Task: estimate the r²SCAN result for ordered Zn3Ga0.5Al0.5 (Amm2, orthorhombic).
Answer: electronic DOS in a window of about ±0.4 eV centered on the Fermi energy 0.272 states/eV per atom

Q: What does BEEF-vdW give for As substituting for P (6-fold site) in TiCr6P4 (P-6m2) (12.5% As)?
A: The electronic DOS in a window of about ±0.4 eV centered on the Fermi energy is 0.989 states/eV per atom.